r2SCAN+U+rVV10 run on AgBr6MnTl in P312 finished: cell volume V (Z = 1) = 252.2 Å³
vdW-DF2 run on B2 CoFe in Pm-3m finished: unit cell volume = 24.32 Å³, number of atoms in the cell = 2